Calculated properties

compound & symmetry & theory & ΔH$_{f}$ [eV per atom] & measured \\
\hline
Al2SiS & I-42d & r²SCAN & -0.44 & - \\
ordered Ta$_{2}$W$_{9}$As$_{0.5}$P$_{0.5}$ & P4mm & r²SCAN & -0.08 & - \\
Ni$_{2}$SiO$_{4}$ & Fd-3m & r2SCAN+U & -2.05 & formation enthalpy -328 kcal/mol (spinel, 298 K) \\
K$_{2}$USb$_{2}$Se$_{6}$ & C2/m & r2SCAN+rVV10 & -1.00 & - \\